DFT results

Ca2LaAgSe4 in Cmmm; PET-OMAD-S (machine-learned potential); lowest Γ-point phonon frequency excluding acoustic modes (imaginary reported as negative): 23.37 1/cm
orthorhombic Pt14IrRh in Amm2; DFT (r2SCAN); Rh 4d contribution to N(E_F) in states per eV per Rh atom: 1.87; Ir 5d contribution to N(E_F) in states per eV per Ir atom: 1.92; Pt 5d contribution to N(E_F) in states per eV per Pt atom: 1.46
GaPSiS in P3m1; PET-OMat-S+D3(BJ) (machine-learned potential) (remark: without LO-TO splitting); highest Γ-point phonon frequency: 492 1/cm
tetragonal AlZnPtIr in P4mm; DFT (r2SCAN); Ir 5d contribution to N(E_F) in states per eV per Ir atom: 0.15; Pt 5d contribution to N(E_F) in states per eV per Pt atom: 0.21; Zn 3d contribution to N(E_F) in states per eV per Zn atom: 0.008; Al 3p contribution to N(E_F) in states per eV per Al atom: 0.13
Na2ThGeSe4 in P2/m; r2SCAN+rVV10; m_e*: 0.94 m₀
C3H6O2 in P21/c; r2SCAN+rVV10; band-gap shift per unit pressure: -66.3 meV/GPa; calculated volumetric deformation potential of the energy gap: 0.73 eV; calculated dE_g^dir/d ln V: 0.34 eV; inverse volume compressibility: 11.1 GPa
triclinic Zr3La4O12 in P1, lanthanum self-interstitial; r2SCAN with HSE06 band edges; ε(0/-) − E_v: 4.75 eV; E_c − ε(0/-): 0.72 eV; ε(-/2-) − E_v: 4.96 eV; E_c − ε(-/2-): 0.51 eV; ε(2-/3-) − E_v: 5.10 eV; E_c − ε(2-/3-): 0.37 eV
monoclinic W2GdTlO8 in C2/c; r2SCAN shifted to the HSE06 gap; n(589 nm) at 64° from the a axis: 2.27; refractive index (589 nm, 24° from c): 2.29; index of refraction for b-polarized light (589 nm): 2.34
monoclinic Mg3Ba2Ge4 in C2/m; DFT (r2SCAN); second-order elastic constant C46: 3.1 GPa
monoclinic SiPO5H in C2/c, electrons in the conduction band; r2SCAN + SOC; S (600 K, doping 1e+18 cm⁻³): -489 μV K⁻¹; S (600 K, doping 1e+19 cm⁻³): -294 μV K⁻¹; S (600 K, doping 1e+20 cm⁻³): -121 μV K⁻¹
PtS(100) on top of Sr2PdO3(001); r2SCAN+rVV10; work of separation: 1.41 J/m^2; smallest cross-interface atomic separation: 1.93 Å; interface dipole: 1.76 eV
tetragonal Al7AgCa2 in P4mm; DFT (r2SCAN); shear modulus: 43.6 GPa; Young's modulus: 107 GPa; Poisson's ratio σ: 0.23; calculated density: 3.04 g cm⁻³; inverse volume compressibility: 66.1 GPa; A^U: 0.24
tetragonal Ag3RuSc4 in P4/mmm; DFT (r2SCAN); incompressibility: 99 GPa
BaPu2O6 in P-31m; DFT (r2SCAN); distance to the convex hull: 145 meV/atom; E_coh: 5.91 eV/atom; calculated density: 7.43 g cm⁻³; DFT+SOC formation energy: -3.140 eV/atom
rhombohedral Hg2Cd3Se2Te3 in R3m; PET-OMAD-S (machine-learned potential) (remark: without LO-TO splitting); highest Γ-point phonon frequency: 185 1/cm
double perovskite CaBa2TeO6, nitrogen on the oxygen site; hybrid DFT (HSE06); ε(+/0) − E_v: 1.26 eV; E_c − ε(+/0): 3.97 eV; ε(0/-) − E_v: 2.29 eV; E_c − ε(0/-): 2.93 eV